crystal  space group  system  theory  volume [Å^3/atom]
SnTaTi  I4/mmm  -  DFT (r2SCAN)  19.5
InRh₆Mo  P4/mmm  -  DFT (r2SCAN)  14.6
Pt₆WV  P6̄m2  -  DFT (LDA)  14.6
AgLa₂LiO₂Se₂  P4̄m2  -  DFT (r2SCAN)  19.6
Al₁₆Zr₈C₁₉F  R3m  spin-unpolarized  DFT (r2SCAN)  12.1
Ru₂Mg₂O₈ClF  Cm  -  SevenNet-l3i5 (machine-learned potential)  18.1
PuTlNa₂O₆  P2₁/c  -  DFT (r2SCAN)  13.7
Ba₈As₂S₅  I4/mmm  -  r²SCAN+rVV10  36.5
Pb₄SbAsBr₂  I4̄m2  (001) biaxial strain, ε = +3%  DFT-PBEsol  32.7
GaP₃  R3̄m  -  optPBE-vdW  18.7
HfLuN₂  R3̄m  -  DFT (r2SCAN)  12.3
Ge2Te3  C2/m  -  r²SCAN+rVV10  35.3